Computed values

AlK2NaP2 (space group Ibam, no. 72) (at 300 K) was studied in r²SCAN+rVV10, where its median speed (heat carriers along the best direction) equals 2.2 km/s and its median lifetime (heat carriers along the best direction) equals 7.1 ps.